Calculated properties

We ran r2SCAN on GdAgO2 [P63/mmc] and found that its TCW is -27 K. When NiFeTeO6 [P42nm] is calculated with r²SCAN+U, the TCW is 110 K. When Cs3GdV2O8 [P-3m1] is calculated with r2SCAN, the TCW is -1.4 K. We ran r²SCAN+U on BiMn2O6 [P-31m] and found that its TCW is 68 K.